Crystal  Space group  Method  Remark  Total spin moment [μB/formula unit]
Mn3CuAu  P4/nmm  r2SCAN meta-GGA  -  0.00
Sr4Cu2O7  P21/c  r2SCAN meta-GGA  -  0.00
Sc₃Fe₄Si₄  #71  r2SCAN meta-GGA  -  0.00
U₂Cu₄P₅  #139  r²SCAN+SOC  another spin order may be lower  3.32
Co₃NiF₄Br₄  #8  rVV10  another spin order may be lower  11.00
θ-CuGa2  P4/mmm  r²SCAN+rVV10  -  0.00
La₄Rh₃Se  #166  r2SCAN meta-GGA  -  0.00
NaCeP₂Se₆  #14  vdW-DF3-opt2  -  1.0
Mn8Si  R-3  r2SCAN meta-GGA  -  3.53
Pt₃Ir₂Co  #65  r2SCAN meta-GGA  another spin order may be lower  2.56
La₃CoSnO₈  #63  PBE+U  -  0.00
Cu₃MoSe₄  #215  r2SCAN meta-GGA  -  1.00
BiVS4  P2/m  DFT-LDA  -  0.00
CaCoF₆  #166  PBEsol+SOC  another spin order may be lower  1.00
GdBiFe₂O₆  #31  HSE06 hybrid DFT  the magnetic order is undecided  0.00
antiperovskite Co₃CuN  -  r2SCAN meta-GGA  -  4.98